Calculated properties

Formula  Symmetry  Method  Remark  Net moment [μB per formula unit]
chlorine trifluoride (ClF3)  Imm2  r²SCAN+rVV10  -  0.00
ZrNbCo4  F-43m  mBEEF  doubtful  4.85
ZrTaNi2Si4  P4mm  r2SCAN  another spin order may be lower  1.25
K3SrF5  Cm  r2SCAN  -  0.00
Ti2AsPo2  R-3m  r²SCAN+rVV10  -  0.00
NiGeTe  P213  r2SCAN  -  0.00
K2PbBe2F8  R-3m  PBE  -  0.00
V4Mn4Co  I4/mmm  PBEsol  another spin order may be lower  3.61
Ca2Cu3Zn8Al6  Cmcm  r2SCAN  -  0.00
Cr2Be3Ga  R-3m  r2SCAN  -  0.00
SrAgAl  Imm2  r2SCAN  -  0.00
K4ZnAs2  R-3m  r²SCAN+rVV10  -  0.00
PbNd3Sn3TaO14  P3121  r2SCAN  4f moments left out  0.00
ZrMn2As2  I4/mmm  r2SCAN  another spin order may be lower  6.57
diarsenic trisulfide (As2S3)  C2  r²SCAN+rVV10  -  0.00
CsCr3O8  Pnma  r²SCAN+U  -  0.00